Calculated properties

Within the Bethe-Salpeter equation for an X-ray absorption spectrum (on r2SCAN's bands), SiPF7 in #1 is found to have a BSE absorption cross-section at the first P K-edge peak of 1.25 Mb.